Sr₃Fe₂HfO₉ [No. 164]; r2SCAN+U; states at Fermi level with spin-orbit coupling: 0.06 per eV per atom
Ca₂W₂N₅ [No. 12]; r²SCAN; plasma frequency: 1.62 eV; rms Fermi velocity: 3.14 ×10⁵ m/s; resistivity times mean free path: 61.5 ×10⁻¹⁶ Ω m²; lowest plasma frequency: 0.40 eV; highest plasma frequency: 2.57 eV; resistivity times mean free path along best axis: 25.2 ×10⁻¹⁶ Ω m²
CrRu₂ZnGa [No. 123], superlattice with a 1 + 1 repeat; PBEsol; density of states within about 0.4 eV of the Fermi level: 0.567 states/eV per atom; spin polarisation near the Fermi level: 49.11 %; largest spin moment on one atom: 1.469 μB
LaPd₂ZnGa [No. 119]; r²SCAN; plasma frequency: 5.43 eV; rms Fermi velocity: 6.38 ×10⁵ m/s; resistivity times mean free path: 11.0 ×10⁻¹⁶ Ω m²; lowest plasma frequency: 3.79 eV; highest plasma frequency: 6.08 eV; resistivity times mean free path along best axis: 8.81 ×10⁻¹⁶ Ω m²
HfZrO₄ [No. 7], complex of an aluminum-on-zirconium substitution and a magnesium-on-hafnium substitution (Al_Zr–Mg_Hf), long-range-ordered alloy; PBE0 (remark: the host may rearrange around Al_Zr–Mg_Hf(-1); Al_Zr–Mg_Hf can rearrange into a lower defect); metastable transition level above valence band (-1/-2): 1.95 eV
Na3Ba2NpO6 [C2/m]; r2SCAN+U; electrons per atom (filled shells, O 2p): 5.0; band centre from the valence band top (filled shells, O 2p): -2.75 eV
AlNbO₄ [No. 12]; HSE06; calculated least direct gap: 4.65 eV; calculated band gap with spin-orbit coupling: 4.52 eV
NiMn₂(PO₄)₃ [No. 5]; r2SCAN+U; energy above hull: 41 meV/atom; density: 3.61 g/cm³
tetragonal Ba₂YTaO₆, nitrogen-on-oxygen substitution (N_O), 4e site (0, 0, 0.26); r2SCAN with HSE06 band edges; unpaired electrons (charge +3): 0.00; unpaired electrons (charge +2): 1; unpaired electrons (charge 0): 1; unpaired electrons (charge -1): 0.00
KMgSbBr5Cl [P1]; OFR2 (remark: doubtful); hole mass (harmonic mean over directions): 3.543 m_e
LaNi₅Sn [No. 194], Mössbauer signal from 119Sn nuclei; r²SCAN; isomer shift against CaSnO3 or SnO2 (Sn): 1.65 mm/s; quadrupole splitting (Sn): 0.89 mm/s; field gradient Vzz (Sn): -10.8 ×10²¹ V/m²; field gradient's asymmetry (Sn): 0.00
Pd₃Cu₄Ag [No. 139]; r²SCAN; states at the Fermi level: 0.23 per eV per atom